orthorhombic ZnGaAl (space group Amm2, #38) / DFT (r2SCAN) / colour CIELAB (L*): 94 / colour CIELAB (a*): -2 / colour CIELAB (b*): -1 / colour CIELAB (C*): 2
Zr6MoZn5 (space group Cmmm) / DFT (r2SCAN) / states at the Fermi level: 0.66 per eV per atom